{"formula": "BaAs2O6", "sg": "C2", "case": "temperature: 300", "xc": "Boltzmann equation in r2SCAN+rVV10", "mean lattice thermal conductivity in r2SCAN with dispersion forces at 300 K [W/(m K)]": 0.80, "lattice thermal conductivity in its worst direction at 300 K by the Boltzmann equation in r2SCAN [W/(m K)]": 0.74, "ratio of the best direction's lattice thermal conductivity to the worst's at 300 K by the Boltzmann equation in r2SCAN": 1.22, "mean width of the phonons, as a share of their frequency, at 300 K by the Boltzmann equation in r2SCAN [%]": 6.80, "share of the lattice thermal conductivity that is tunnelling between modes at 300 K by the Boltzmann equation in r2SCAN [%]": 51.00}
{"formula": "hexagonal Sc3NiCu2Al3 intermetallic", "sg": "P-62m, hexagonal", "xc": "DFT-r2SCAN", "volume [Å³ per atom]": 16.2}
{"formula": "monoclinic cesium copper mercury sulfide CsCuHgS2", "sg": "P2/c, monoclinic", "xc": "DFT-HSE06", "theoretical least direct gap [eV]": 3.02, "theoretical band gap with spin-orbit coupling [eV]": 2.59, "theoretical least direct gap with spin-orbit coupling [eV]": 3.01}
{"formula": "ordered Sb2S1.5Se1.5", "case": "isolated sheet, in-plane strain: +4%, biaxial", "xc": "HSE06@PBE", "remark": "doubtful", "ionization potential [eV]": 6.09}
{"formula": "monoclinic silver nickel cobalt fluoride AgNiCoF6", "sg": "C2/c, monoclinic", "xc": "r2SCAN+U", "field gradient Vzz (Co) [×10²¹ V/m²]": 17.9, "field gradient's asymmetry (Co)": 0.81, "quadrupole coupling size (Co) [MHz]": 182, "highest NQR line (Co) [MHz]": 36.3}
{"formula": "orthorhombic AcGa intermetallic", "sg": "Cmcm, orthorhombic", "xc": "DFT-r2SCAN", "resistivity times mean free path along worst axis [×10⁻¹⁶ Ω m²]": 44.2}
{"formula": "IrCo2Ni2", "sg": "C2/m", "xc": "PBEsol+DMFT", "largest lasting moment of a d shell in the paramagnet [μB]": 0.873, "largest instantaneous moment of a d shell [μB]": 1.658, "mass enhancement of the quasiparticles": 2.144}
{"formula": "CrNi3Sb4", "sg": "P-3m1", "xc": "DFT-r2SCAN", "states at Fermi level with spin-orbit coupling [per eV per atom]": 0.46}
{"formula": "triclinic CaZrGeO5", "sg": "P-1, triclinic", "case": "point defect Al_Zr, site at 0 0 0, multiplicity 1, Wyckoff letter a", "xc": "DFT-HSE06", "transition level above valence band (0/-1) [eV]": 1.48, "transition level below conduction band (0/-1) [eV]": 4.19}
{"formula": "orthorhombic MoO2Cl2·H2O", "sg": "Pmn21, orthorhombic", "xc": "DFT-HSE06", "theoretical least direct gap [eV]": 3.49, "theoretical band gap with spin-orbit coupling [eV]": 3.48}
{"formula": "Zn2AlO2N", "sg": "Cmc21", "case": "Mg on Al's site", "xc": "DFT-HSE06", "transition level above valence band (+1/0) [eV]": 0.34, "transition level below conduction band (+1/0) [eV]": 2.97, "transition level above valence band (0/-1) [eV]": 1.16, "transition level below conduction band (0/-1) [eV]": 2.15}
{"formula": "Cu(AsF6)F", "sg": "Imma", "xc": "r2SCAN and HSE06", "strongest infrared line [cm-1]": 607, "strongest infrared line's intensity [km/mol]": 565, "total infrared intensity [km/mol]": 1993, "highest polar longitudinal frequency [cm-1]": 792}